Computed values

With PBEsol, we obtain for CuV2Si (Ama2, orthorhombic) a cell volume (Z = 4) of 201.1 Å³ and a volume per atom of 12.57 Å³.
With HSE06, we obtain for TlTaS3 (Pnma) a cell volume (Z = 4) of 483.0 Å³.
Calculations on Al3Ga2N5 (I4/mmm, tetragonal) with PBEsol yield a cell volume of 175.1 Å³ and a number of formula units Z of 2.
With PBE, we obtain for ordered In0.625Ga0.375 (Pmmm, orthorhombic) a cell volume (8 atoms) of 196.6 Å³.
Calculations on ZnNaCs2F6 (Fm-3m, cubic) with r2SCAN yield a cell volume (Z = 4) of 658.5 Å³ and a volume per atom of 16.46 Å³.
With r²SCAN+U, we obtain for Fe2O7C2 (P21/c, monoclinic) a cell volume (Z = 4) of 781.9 Å³ and a volume per atom of 17.77 Å³.
Calculations on Ga2La6N (C2/m, monoclinic) with r2SCAN yield a cell volume of 515.0 Å³, a number of atoms in the cell of 18 and a volume per atom of 28.61 Å³.
Calculations on Os2CoBa4O12 (R-3m, rhombohedral) with r²SCAN+U yield a cell volume (hexagonal axes, 57 atoms) of 780.3 Å³ and a volume per atom of 13.69 Å³.
With r²SCAN+U, we obtain for VYb2O4 (P42/ncm, tetragonal) a cell volume (Z = 4) of 342.7 Å³.
With PET-OMAD-S (machine-learned potential), we obtain for SnPbSi2O8 (Cmmm) a cell volume of 248.9 Å³ and a number of atoms in the cell of 24.
Calculations on Ga2B3N4P (R3m, rhombohedral) with PBE+D3(BJ) yield a cell volume (hexagonal axes, Z = 3) of 274.0 Å³.
With r²SCAN+U, we obtain for GaIn2MnO6 (P1, triclinic) a cell volume (10 atoms) of 112.3 Å³.
Calculations on TiHfGe2O8 (Cmm2, orthorhombic) with PET-MAD-S 1.6 (machine-learned potential) yield a cell volume of 249.2 Å³, a number of atoms in the cell of 24 and a volume per atom of 10.38 Å³.
Calculations on Al9Y2Sr (R-3m, rhombohedral) with PBEsol yield a cell volume (hexagonal axes, 36 atoms) of 717.3 Å³.
Calculations on Sn4AlSe6 (P1, triclinic) with r²SCAN+rVV10 yield a cell volume of 673.4 Å³ and a number of formula units Z of 2.
With MACE-MPA-0 (machine-learned potential), we obtain for CdCa2TeO6 (Fm-3m, cubic) a cell volume of 558.5 Å³, a number of formula units Z of 4 and a volume per atom of 13.96 Å³.
With HSE06, we obtain for B3AlN3As (Pm) a cell volume of 79.96 Å³ and a number of formula units Z of 1.
Calculations on Ti2NaTe2Se (R-3m, rhombohedral) with r2SCAN yield a cell volume (hexagonal axes) of 423.2 Å³, a number of atoms in the cell of 18 and a volume per atom of 23.51 Å³.
With rVV10, we obtain for Sn3Se3S (P21/m, monoclinic) a cell volume (14 atoms) of 385.6 Å³ and a volume per atom of 27.55 Å³.
Calculations on AgZrMg (P4/nmm, tetragonal) with r2SCAN yield a cell volume (6 atoms) of 122.1 Å³.
With Stillinger-Weber (force field), we obtain for HgZn2Te3 (P1, triclinic) a cell volume of 341.0 Å³ and a number of formula units Z of 2.
With PBEsol, we obtain for ordered Ba0.75Sr0.25C2 (C2, monoclinic) a cell volume (24 atoms) of 517.4 Å³.
With rev-vdW-DF2, we obtain for BiRuO3 (P4mm) a cell volume of 64.20 Å³ and a number of atoms in the cell of 5.
With r2SCAN, we obtain for AlLi2NaF6 (R3, rhombohedral) a cell volume (hexagonal axes, Z = 3) of 306.6 Å³.
With r²SCAN+rVV10, we obtain for InTi2C (P63/mmc, hexagonal) a cell volume (8 atoms) of 119.0 Å³.
Calculations on InAgSe2 (R-3m, rhombohedral) with PBEsol+D3(BJ) yield a cell volume (hexagonal axes, 12 atoms) of 249.7 Å³.
With PBE, we obtain for SnTaS2 (P63/mmc, hexagonal) a cell volume of 170.9 Å³ and a number of formula units Z of 2.
With r2SCAN, we obtain for Cd2Ag3Rb (Cmcm, orthorhombic) a cell volume (24 atoms) of 621.6 Å³.
With r2SCAN, we obtain for AlInP2 (I-42d, tetragonal) a cell volume of 366.0 Å³ and a number of formula units Z of 4.
Calculations on PbGaCr6 (Pm-3, cubic) with MACE-MPA-0 (machine-learned potential) yield a cell volume of 107.7 Å³ and a number of atoms in the cell of 8.
With PBE, we obtain for SnSe2 (P42/mnm, tetragonal) a cell volume of 177.8 Å³, a number of atoms in the cell of 6 and a volume per atom of 29.64 Å³.
Calculations on L12 Au3Ni with r2SCAN yield a cell volume of 63.36 Å³ and a number of atoms in the cell of 4.